## LiZn(CO₃)(OH) (Pmn2₁, orthorhombic), Hᵢ center
DD-RSH-CAM results
(+/−) transition level above the valence band: 6.08 eV
(+/−) transition level below the conduction band: 2.95 eV

## monoclinic Bi₂O₃, V_O center, site multiplicity 4, Wyckoff letter e, coordinates 0.28 0.2 0.21
r2SCAN with HSE06 band edges results
remark: further charges may be stable
(2+/0) transition level above the valence band: 2.12 eV
(2+/0) transition level below the conduction band: 1.25 eV
(0/2−) transition level above the valence band: 2.71 eV
(0/2−) transition level below the conduction band: 0.66 eV